## Ca$_{2}$NiC$_{2}$ in C2/c
r²SCAN results
volume: 17.1 Å³ per atom

## Cu4SSeTe2 in P3m1, +2% biaxial strain in the (10-10) plane
r²SCAN results
volume: 21.7 Å³ per atom